At the PBE level, Al1 In1 O6 Sc1 Y1 [R3] shows a unit-cell volume (hexagonal axes) of 361.1 Å³ and a number of atoms in the cell of 30.

According to r2SCAN, Hg1 Mg24 O32 Zn7 [P-42m] has a unit cell volume of 614.4 Å³ and a number of formula units Z of 1.

According to revPBE, Ge1 O6 Pb2 Zr1 [Amm2] has a unit cell volume of 289.3 Å³, a number of atoms in the cell of 20 and a volume per atom of 14.46 Å³.

At the PBEsol level, V2CoIrSi2 [P-4m2] shows a unit cell volume of 170.5 Å³, a number of atoms in the cell of 12 and a volume per atom of 14.21 Å³.

According to r2SCAN, NiB [Cmcm] has a unit cell volume of 63.19 Å³ and a number of formula units Z of 4.

At the rev-vdW-DF2 level, Bi2 Se5 Sr2 [P-3m1] shows a cell volume V of 267.4 Å³, a number of formula units Z of 1 and a volume per atom of 29.71 Å³.

According to r²SCAN+rVV10+SOC, Ta1 W3 [Pmm2] has a unit-cell volume of 132.0 Å³ and a number of atoms in the cell of 8.

At the PBEsol level, Ga4 Se1 Si2 Te1 [I-4] shows a unit cell volume (16 atoms) of 392.9 Å³.

According to PBEsol, ordered HgS0.5Se0.5 [Cm] has a cell volume of 436.9 Å³, a number of atoms in the cell of 16 and a volume per atom of 27.31 Å³.

According to PBEsol, Al1 In1 O3 [Cm] has a volume of the unit cell of 228.2 Å³, a number of atoms in the cell of 20 and a volume per atom of 11.41 Å³.

At the LDA level, C [Fmmm] (remark: doubtful: the pseudopotential, basis or grid may have caused an error) shows a volume of the conventional unit cell of 67.26 Å³ and a number of atoms in the cell of 8.

According to r2SCAN, Ca3Mg2In2 [Immm] has a volume of the conventional unit cell (Z = 2) of 406.3 Å³.